Calculated properties

DFT (r2SCAN) gives Ba2AgIn4Ga3 (P-4m2) an imaginary part of the interband dielectric function at 3 eV of 14 and an imaginary part of the interband dielectric function at 5 eV of 4.9.
DFT (r2SCAN) gives In3AsTe3 (Pmm2) a magnetic moment of 0.00 Bohr magnetons per atom.
r2SCAN+U predicts that TaMoO4 (Cmmm) has a magnitude of the spin contribution to the molybdenum magnetic moment in the presence of SOC of 1.72 μ_B.
DFT (r2SCAN) predicts that ordered Na0.5Li0.5MgZnAlTe4(001) surface (P-4) has a surface formation energy of 0.43 J m-2.
DFT (r2SCAN) predicts that ZnAl3GeN5 (P1) has a volumetric mass density of 4.45 g cm⁻³, an E_compound − E_competing phases of 39 meV/atom and a cohesion energy of 5.08 eV per atom.
r2SCAN + spin-orbit coupling gives electrons in YAsOSe2 (P4/nmm) (remark: The undoped crystal's own electrons and holes change the coefficient by 10 μV/K or more up to 10¹⁹ per cm³ at 300 K, up to 10²⁰ at 600 K and up to 10²⁰ at 900 K, and the second set's often at heavier doping and lower temperature too. Those values hang on the gap, and on giving electrons and holes the same relaxation time. r2SCAN usually makes a gap too narrow) a (S²σ/τ)_max at T = 600 K of 280 ×10¹⁰ W/(m K² s) and a (S²σ/τ)_max at T = 900 K of 390 ×10¹⁰ W/(m K² s).
DFT-PBEsol predicts that PtAu3(100) surface (I4/mmm) (8.2 Å thick) has a D(E) averaged from about 0.2 eV below to about 0.2 eV above E_F of 0.368 states/eV per atom.
DFT (r2SCAN) predicts that Y2ZnGe (P21/m) has a principal EFG component V_zz at the Zn site of 2.49 ×10²¹ V/m², a zinc electric field gradient (EFG) asymmetry parameter of 0.55, an abs(C_Q) for Zn of 7.33 MHz, a highest-frequency Zn NQR line of 2.09 MHz, a principal EFG component V_zz at the Ge site of -1.92 ×10²¹ V/m² and a germanium electric field gradient (EFG) asymmetry parameter of 0.14.
DFT (r2SCAN) predicts that NaSn2 (C2/m) has a nearest-neighbour spacing d(Sn–Sn) of 2.86 angstrom and a shortest Na–Sn bond length of 3.14 angstrom.
GW (G0W0@r2SCAN) gives CuAgZnBr4 (P1) (ordering with P1 symmetry, 67% of pairs unlike) a theoretical E_g of 2.55 eV.
DFT (r2SCAN) predicts that La2MgIr2 (P4/mbm) has a ⟨q_Bader⟩(La) of 1.38 e, a ⟨q_Bader⟩(Mg) of 1.16 e and a ⟨q_Bader⟩(Ir) of -1.96 e.
DFT (r2SCAN) gives TiSi2O6 (C2/c) a volumetric mass density of 3.17 g cm⁻³, an E_compound − E_competing phases of 24 meV/atom and a cohesion energy of 6.55 eV per atom.
MACE-MPA-0+D3(BJ) (machine-learned potential) gives Cd2Ga2O5 (R3m) (remark: without LO-TO splitting) a maximum zone-center phonon frequency (no LO-TO splitting) of 564 cm-1.
r2SCAN+rVV10 gives C4H7ON (P-1) (remark: without LO-TO splitting) a maximum zone-center phonon frequency (no LO-TO splitting) of 3281 cm-1.
WC predicts that In2S (P-3m1) has a D(E) averaged from about 0.2 eV below to about 0.2 eV above E_F of 0.298 states/eV per atom and a mean Fermi velocity ⟨v_F⟩ of 8.382 10⁵ m/s.
r2SCAN+rVV10 gives CdInSbTe(11-20) surface (R3m) (top layer CdInSbTe, then CdInSbTe) a surface formation energy of 0.46 J m-2.
hybrid DFT (HSE06) predicts that a nearest-neighbor Ba(Hf)–Nb(Hf) pair in monoclinic HfO2 has a (−/2−) double acceptor level above the valence band of 4.26 eV, a (−/2−) double acceptor level below the conduction band of 1.43 eV, a (2−/3−) triple acceptor level above the valence band of 5.06 eV and a (2−/3−) triple acceptor level below the conduction band of 0.63 eV.
r2SCAN with HSE06 band edges gives a Cl(O) center in CaSe2O5 (Pbca) (on the 8c site with fractional coordinates (0.1, 0.52, 0.18)) a (+/0) donor level above the valence band of 2.38 eV, a (+/0) donor level below the conduction band of 2.53 eV, a (0/−) acceptor level above the valence band of 2.95 eV and a (0/−) acceptor level below the conduction band of 1.95 eV.
DFT (r2SCAN) gives SrMg9Zn3 (C2/m) an elastic stiffness constant C11 of 81.0 GPa, an elastic stiffness constant C12 of 22.4 GPa, an elastic stiffness constant C13 of 21.9 GPa, an elastic stiffness constant C22 of 77.3 GPa, an elastic stiffness constant C23 of 25.5 GPa and an elastic stiffness constant C33 of 84.6 GPa.
DFT (r2SCAN) gives SrSbBiO6 (P312) (+3% uniaxial deformation along [11-20], cell otherwise fixed) a theoretical E_g of 2.00 eV.
DFT-PBEsol gives MnBiS2Br (C2/m) (remark: not the ground state) a largest single-site spin moment (m_max) of 4.341 μ_B.
DFT (r2SCAN) gives LaMn4P12 (Im-3) a magnetic moment of 0.29 Bohr magnetons per atom.
hybrid DFT (HSE06) predicts that holes in PrAlH6 (R-3m) has a Seebeck coefficient (1e+18 cm⁻³ doping, 900 K) of 766 μV/K, a Seebeck coefficient (1e+19 cm⁻³ doping, 900 K) of 568 μV/K, a Seebeck coefficient (1e+20 cm⁻³ doping, 900 K) of 372 μV/K and a Seebeck coefficient (1e+21 cm⁻³ doping, 900 K) of 192 μV/K.
DFT (r2SCAN) gives Ac8Ru4O19 (P-4) a B_0 of 110 GPa.
r2SCAN + spin-orbit coupling predicts that PtSe2 (R-3m) has an energy separation of the spin-split valence bands of 0.00 meV, a coefficient α of the SOC-induced valence-band spin splitting of 0.00 eV Å, a CB spin splitting of 0.00 meV and a SOC-induced spin-splitting parameter α (conduction band) of 0.00 eV Å.
hybrid DFT (HSE06) predicts that a nearest-neighbor P(Si)–P(Si) pair in zinc-blende Si0.5Ge0.5 (alloy in an ordered configuration) (remark: P_Si–P_Si(+2) can rearrange into a lower defect; P_Si–P_Si can rearrange into a lower defect) has a net magnetic moment of the defect with charge +2 of 0 μ_B.
DFT-PBEsol predicts that Au2Cu2SnSb (I4mm) ((001) in-plane biaxial strain of +1%) (remark: without LO-TO splitting) has a maximum zone-center phonon frequency (no LO-TO splitting) of 186 cm-1.
r2SCAN+rVV10 predicts that BiMo2O7(O3) (P21/m) has a spin splitting between the valence band edges of 0.80 eV and an E_CBM(opposite spin) − E_CBM of 0.43 eV.
r2SCAN+rVV10 gives LiMn3S4F2 (P-3m1) (-2% uniaxial strain along [11-20]) an a of 3.402 angstrom, a c lattice constant of 15.92 angstrom, a volumetric mass density of 3.571 g cm⁻³, an average nearest-neighbor distance ⟨d_NN⟩ of 2.299 angstrom, a shortest S–neighbor distance in the first coordination shell of 2.336 angstrom and a distance from sulfur to the furthest atom in its first coordination sphere of 2.574 angstrom.
BEEF-vdW predicts that BaPdF5 (Immm) has a theoretical E_g of 0.00 eV.
hybrid DFT (HSE06) predicts that double perovskite Ca2NiWO6 (temperature: 300) has a four-phonon scattering rate normalized to the total rate for heat-carrying phonons at 300 K (BTE at the HSE06 level) of 6.3 % and a MFP below which phonons contribute 50% of κ_lat at 300 K (HSE06, BTE) of 31.4 nm.
DFT (LDA) gives Mg3Hg3Se2S4 (Cm) a theoretical E_g of 0.69 eV.